Calculations on the magnesium mercury zinc selenide Mg2Hg2ZnSe5 (R3m) with r2SCAN yield a harmonic average of the effective mass of holes over crystal directions of 0.237 m0.
Calculations on rhombohedral CuInO2 (11-20)/trigonal MgBe2N2 (10-11) with r2SCAN+rVV10 yield a work of separation (WoS) of 1.38 J/m^2, a shortest interfacial contact distance of 1.66 Å and an interfacial dipole of 0.319 eV.